First-principles data

- LiInSi₂O₆ (Cc, monoclinic): r2SCAN unit cell volume (40 atoms) 781.6 Å³
- TaV₂N₃ (R32, rhombohedral): PBEsol unit cell volume (hexagonal axes) 165.8 Å³, number of atoms in the cell 18, volume per atom 9.210 Å³
- V₃FeN (Cmcm, orthorhombic): MACE-MPA-0 (machine-learned potential) unit cell volume (Z = 4) 218.5 Å³
- Ta₃NiSe (P4/nmm, tetragonal): r2SCAN+rVV10 unit cell volume 170.6 Å³, number of atoms in the cell 10